DFT results

At the r2SCAN level, RhPt6Au (P4/mmm) shows a Vzz(Rh) of -1.83 ×10²¹ V/m² and a Rh quadrupolar asymmetry parameter ηQ of 0.00.
At the r2SCAN+rVV10 level, CuHg2GaTe4 (copper mercury gallium telluride) (No. 82) shows a Vzz(Cu) of -0.47 ×10²¹ V/m², a Cu quadrupolar asymmetry parameter ηQ of 0.00, an absolute value of eQV_zz/h at the copper nucleus of 2.51 MHz, a position of the highest-frequency peak in the copper NQR spectrum of 1.25 MHz, a Vzz(Ga) of -0.52 ×10²¹ V/m² and a Ga quadrupolar asymmetry parameter ηQ of 0.00.
At the r2SCAN level, CeIrAl4Si2 (P4/mmm) shows a Vzz(Al) of 3.51 ×10²¹ V/m², an Al quadrupolar asymmetry parameter ηQ of 0.85, an absolute value of eQV_zz/h at the aluminum nucleus of 12.5 MHz and a position of the highest-frequency peak in the aluminum NQR spectrum of 3.38 MHz.
At the r2SCAN level, intermetallic Hf2FePtBi2 (No. 122) shows a Vzz(Bi) of -23.8 ×10²¹ V/m², a Bi quadrupolar asymmetry parameter ηQ of 0.73, an absolute value of eQV_zz/h at the bismuth nucleus of 243 MHz and a position of the highest-frequency peak in the bismuth NQR spectrum of 38.7 MHz.
At the r2SCAN+rVV10 level, Rb3AuBrCl (No. 11) shows a Vzz(Br) of 2.85 ×10²¹ V/m², a Br quadrupolar asymmetry parameter ηQ of 0.83, an absolute value of eQV_zz/h at the bromine nucleus of 21.3 MHz, a position of the highest-frequency peak in the bromine NQR spectrum of 11.8 MHz, a Vzz(Cl) of 0.79 ×10²¹ V/m² and a Cl quadrupolar asymmetry parameter ηQ of 0.85.
At the r2SCAN level, SrPa2N4 (strontium protactinium nitride) (No. 63) shows a Vzz(Sr) of 2.27 ×10²¹ V/m², a Sr quadrupolar asymmetry parameter ηQ of 0.48, an absolute value of eQV_zz/h at the strontium nucleus of 16.8 MHz, a position of the highest-frequency peak in the strontium NQR spectrum of 2.74 MHz, a Vzz(Pa) of 47.2 ×10²¹ V/m² and a Pa quadrupolar asymmetry parameter ηQ of 0.33.
At the r2SCAN level, Ca3Pd4Zn2 (C2/m) shows a Vzz(Zn) of 7.08 ×10²¹ V/m², a Zn quadrupolar asymmetry parameter ηQ of 0.56, an absolute value of eQV_zz/h at the zinc nucleus of 20.9 MHz and a position of the highest-frequency peak in the zinc NQR spectrum of 5.94 MHz.
According to r2SCAN+rVV10, CsAgBiBr6 (cesium silver bismuth bromide) (No. 5) has a Vzz(Bi) of 13.0 ×10²¹ V/m², a Bi quadrupolar asymmetry parameter ηQ of 0.75, an absolute value of eQV_zz/h at the bismuth nucleus of 133 MHz and a position of the highest-frequency peak in the bismuth NQR spectrum of 21.1 MHz.
According to r2SCAN, LiTlSiF6 (P312) has a Vzz(Si) of 0.075 ×10²¹ V/m², a Si quadrupolar asymmetry parameter ηQ of 0.00, a Vzz(F) of 11.5 ×10²¹ V/m² and a F quadrupolar asymmetry parameter ηQ of 0.17.
At the r2SCAN+U level, alpha-quartz-type iron phosphate shows a Vzz(Fe) of 3.28 ×10²¹ V/m², a Fe quadrupolar asymmetry parameter ηQ of 0.25, a Vzz(P) of -0.34 ×10²¹ V/m² and a P quadrupolar asymmetry parameter ηQ of 0.60.
At the r2SCAN level, intermetallic CaAu2InAl (No. 129) shows a Vzz(Ca) of 1.03 ×10²¹ V/m², a Ca quadrupolar asymmetry parameter ηQ of 0.00, an absolute value of eQV_zz/h at the calcium nucleus of 1.01 MHz, a position of the highest-frequency peak in the calcium NQR spectrum of 0.217 MHz, a Vzz(In) of -4.10 ×10²¹ V/m² and an In quadrupolar asymmetry parameter ηQ of 0.00.
According to r2SCAN, YRu2RhB (yttrium ruthenium rhodium boride) (No. 123) has a Vzz(Rh) of -5.61 ×10²¹ V/m², a Rh quadrupolar asymmetry parameter ηQ of 0.00, a Vzz(B) of 0.17 ×10²¹ V/m², a B quadrupolar asymmetry parameter ηQ of 0.00, an absolute value of eQV_zz/h at the boron nucleus of 0.168 MHz and a position of the highest-frequency peak in the boron NQR spectrum of 0.084 MHz.
According to r2SCAN, intermetallic LaMgPt2Al (No. 119) has a Vzz(La) of 9.83 ×10²¹ V/m², a La quadrupolar asymmetry parameter ηQ of 0.00, an absolute value of eQV_zz/h at the lanthanum nucleus of 49.0 MHz, a position of the highest-frequency peak in the lanthanum NQR spectrum of 10.5 MHz, a Vzz(Mg) of 0.34 ×10²¹ V/m² and a Mg quadrupolar asymmetry parameter ηQ of 0.00.
At the r2SCAN level, intermetallic Sc2Rh3Sn (No. 164) shows a Vzz(Sn) of -0.63 ×10²¹ V/m² and a Sn quadrupolar asymmetry parameter ηQ of 0.00.
At the r2SCAN level, lanthanum tantalate (No. 15) shows a Vzz(La) of -9.55 ×10²¹ V/m², a La quadrupolar asymmetry parameter ηQ of 0.87, an absolute value of eQV_zz/h at the lanthanum nucleus of 47.6 MHz, a position of the highest-frequency peak in the lanthanum NQR spectrum of 9.37 MHz, a Vzz(Ta) of -25.6 ×10²¹ V/m² and a Ta quadrupolar asymmetry parameter ηQ of 0.05.
According to r2SCAN, intermetallic Ag4Zn2Al3 (No. 12) has a Vzz(Zn) of 1.85 ×10²¹ V/m², a Zn quadrupolar asymmetry parameter ηQ of 0.51, an absolute value of eQV_zz/h at the zinc nucleus of 5.46 MHz and a position of the highest-frequency peak in the zinc NQR spectrum of 1.56 MHz.
According to r2SCAN, NbPd5Pt6 (Immm) has a Vzz(Nb) of -2.05 ×10²¹ V/m², a Nb quadrupolar asymmetry parameter ηQ of 0.57, an absolute value of eQV_zz/h at the niobium nucleus of 15.8 MHz and a position of the highest-frequency peak in the niobium NQR spectrum of 2.57 MHz.
At the r2SCAN+U level, PuGeF6 (No. 166) shows a Vzz(Ge) of -0.117 ×10²¹ V/m², a Ge quadrupolar asymmetry parameter ηQ of 0.00, an absolute value of eQV_zz/h at the germanium nucleus of 0.553 MHz, a position of the highest-frequency peak in the germanium NQR spectrum of 0.092 MHz, a Vzz(F) of 8.00 ×10²¹ V/m² and a F quadrupolar asymmetry parameter ηQ of 0.04.
According to r2SCAN, Y3Sc3CuTe2 (yttrium scandium copper telluride) (No. 189) has a Vzz(Y) of 5.34 ×10²¹ V/m², an Y quadrupolar asymmetry parameter ηQ of 0.93, a Vzz(Sc) of -0.94 ×10²¹ V/m², a Sc quadrupolar asymmetry parameter ηQ of 0.51, an absolute value of eQV_zz/h at the scandium nucleus of 4.99 MHz and a position of the highest-frequency peak in the scandium NQR spectrum of 1.04 MHz.
According to r2SCAN, intermetallic Mn2Pt9Al (No. 123) has a Vzz(Mn) of -0.10 ×10²¹ V/m², a Mn quadrupolar asymmetry parameter ηQ of 0.00, an absolute value of eQV_zz/h at the manganese nucleus of 0.772 MHz, a position of the highest-frequency peak in the manganese NQR spectrum of 0.232 MHz, a Vzz(Al) of -0.20 ×10²¹ V/m² and an Al quadrupolar asymmetry parameter ηQ of 0.00.
At the r2SCAN level, CaPd2GeSi (No. 129) shows a Vzz(Ca) of 1.14 ×10²¹ V/m², a Ca quadrupolar asymmetry parameter ηQ of 0.00, an absolute value of eQV_zz/h at the calcium nucleus of 1.12 MHz, a position of the highest-frequency peak in the calcium NQR spectrum of 0.241 MHz, a Vzz(Ge) of -9.99 ×10²¹ V/m² and a Ge quadrupolar asymmetry parameter ηQ of 0.00.
According to r2SCAN+U, ZnMoF5 (zinc molybdenum fluoride) (No. 15) has a Vzz(Zn) of -6.63 ×10²¹ V/m², a Zn quadrupolar asymmetry parameter ηQ of 0.11, an absolute value of eQV_zz/h at the zinc nucleus of 19.5 MHz, a position of the highest-frequency peak in the zinc NQR spectrum of 5.85 MHz, a Vzz(Mo) of 6.26 ×10²¹ V/m² and a Mo quadrupolar asymmetry parameter ηQ of 0.33.
At the r2SCAN level, Hf2ZrNiRh2Al3 (No. 38) shows a Vzz(Rh) of 17.0 ×10²¹ V/m² and a Rh quadrupolar asymmetry parameter ηQ of 0.03.
At the r2SCAN+rVV10 level, Tl2TcI4Br2 (No. 12) shows a Vzz(I) of 41.0 ×10²¹ V/m², an I quadrupolar asymmetry parameter ηQ of 0.18, an absolute value of eQV_zz/h at the iodine nucleus of 683 MHz, a position of the highest-frequency peak in the iodine NQR spectrum of 203 MHz, a Vzz(Br) of 29.0 ×10²¹ V/m² and a Br quadrupolar asymmetry parameter ηQ of 0.07.
At the r2SCAN level, intermetallic BaAgAu2Ga2 (No. 164) shows a Vzz(Ba) of -7.82 ×10²¹ V/m², a Ba quadrupolar asymmetry parameter ηQ of 0.00, an absolute value of eQV_zz/h at the barium nucleus of 44.6 MHz, a position of the highest-frequency peak in the barium NQR spectrum of 22.3 MHz, a Vzz(Ag) of 4.72 ×10²¹ V/m² and an Ag quadrupolar asymmetry parameter ηQ of 0.00.
At the r2SCAN level, Y3RuPt2InSn2 (No. 38) shows a Vzz(Ru) of 10.5 ×10²¹ V/m², an absolute value of eQV_zz/h at the ruthenium nucleus of 116 MHz, a position of the highest-frequency peak in the ruthenium NQR spectrum of 34.8 MHz, a Vzz(In) of 4.69 ×10²¹ V/m² and an In quadrupolar asymmetry parameter ηQ of 0.28.
According to r2SCAN, Ir3Si2 (iridium silicide) (No. 164) has a Vzz(Si) of 2.37 ×10²¹ V/m² and a Si quadrupolar asymmetry parameter ηQ of 0.00.
At the r2SCAN level, intermetallic La2ScPd3Al4 (No. 115) shows a Vzz(La) of 9.59 ×10²¹ V/m², a La quadrupolar asymmetry parameter ηQ of 0.91, an absolute value of eQV_zz/h at the lanthanum nucleus of 47.8 MHz, a position of the highest-frequency peak in the lanthanum NQR spectrum of 9.32 MHz, a Vzz(Sc) of -0.80 ×10²¹ V/m² and a Sc quadrupolar asymmetry parameter ηQ of 0.00.
At the r2SCAN+rVV10 level, Ba2MnZrSe5 (barium manganese zirconium selenide) (No. 36) shows a Vzz(Mn) of 4.91 ×10²¹ V/m², a Mn quadrupolar asymmetry parameter ηQ of 0.45, an absolute value of eQV_zz/h at the manganese nucleus of 39.2 MHz, a position of the highest-frequency peak in the manganese NQR spectrum of 11.3 MHz, a Vzz(Zr) of -7.82 ×10²¹ V/m² and a Zr quadrupolar asymmetry parameter ηQ of 0.36.
At the r2SCAN+rVV10 level, C15H13ClN2O2S (No. 2) shows a Vzz(S) of 20.3 ×10²¹ V/m², a S quadrupolar asymmetry parameter ηQ of 0.89, an absolute value of eQV_zz/h at the sulfur nucleus of 34.1 MHz, a position of the highest-frequency peak in the sulfur NQR spectrum of 19.2 MHz, a Vzz(Cl) of 36.3 ×10²¹ V/m² and a Cl quadrupolar asymmetry parameter ηQ of 0.19.
At the r2SCAN level, intermetallic ZnGaAl6 (No. 123) shows a Vzz(Ga) of 0.23 ×10²¹ V/m², a Ga quadrupolar asymmetry parameter ηQ of 0.00, an absolute value of eQV_zz/h at the gallium nucleus of 0.943 MHz and a position of the highest-frequency peak in the gallium NQR spectrum of 0.471 MHz.
At the r2SCAN level, RuSe2 (Pnnm) shows a Vzz(Ru) of 4.62 ×10²¹ V/m², a Ru quadrupolar asymmetry parameter ηQ of 0.97, an absolute value of eQV_zz/h at the ruthenium nucleus of 51.3 MHz, a position of the highest-frequency peak in the ruthenium NQR spectrum of 13.6 MHz, a Vzz(Se) of 28.2 ×10²¹ V/m² and a Se quadrupolar asymmetry parameter ηQ of 0.27.